1. MnAl2AsO8 [Cmmm]: r²SCAN+U mean phonon frequency (Mn) 325 cm-1, mean phonon frequency (Al) 381 cm-1, mean phonon frequency (As) 281 cm-1, mean phonon frequency (O) 510 cm-1
2. C14H18O12S2Zn [P-1], (10-1) facet, terminated by O (out of CH2O2S), with H2O (out of H4O), 2 H (out of H4O), CH2OS (out of CH2O2S) and C beneath: r²SCAN+rVV10 calculated gap at face 2.04 eV
3. CdP4 [P21/c], temperature: 300, mass of: Cd, mass: 31.0: Boltzmann equation in r²SCAN+rVV10, with Cd's mass set to 31 mean lattice thermal conductivity at 300 K by the Boltzmann equation in r2SCAN, with one element's mass changed 1.83 W/(m K), lattice thermal conductivity in its best direction at 300 K by the Boltzmann equation in r2SCAN, with one element's mass changed 2.08 W/(m K), lattice thermal conductivity in its worst direction at 300 K by the Boltzmann equation in r2SCAN, with one element's mass changed 1.54 W/(m K), ratio of the best direction's lattice thermal conductivity to the worst's at 300 K by the Boltzmann equation in r2SCAN, with one element's mass changed 1.36, mean lattice thermal conductivity with one isotope of each element at 300 K by the Boltzmann equation in r2SCAN, with one element's mass changed 1.83 W/(m K), mean width of the phonons, as a share of their frequency, at 300 K by the Boltzmann equation in r2SCAN, with one element's mass changed 5.70 %
4. CoAl4 [R-3m]: PBEsol+DMFT largest lasting moment of a d shell in the paramagnet 0.347 μB, largest instantaneous moment of a d shell 1.388 μB, mass enhancement of the quasiparticles 1.494
5. ThIBr [P21/m]: r²SCAN+rVV10 cohesive energy 4.53 eV/atom, density 7.36 g/cm³
6. Sc3BS6 [Cmc21]: r2SCAN meta-GGA hole mass (along a) 0.46 m_e, hole mass (along c) 1.0 m_e, hole mass (along b) 2.0 m_e
7. Fe(SO4)F [P-1]: r²SCAN+U volume 12.2 Å³/atom
8. Pb2Cd3SSe4 [Imm2]: DFT (PBEsol) energy of formation -0.49 eV/atom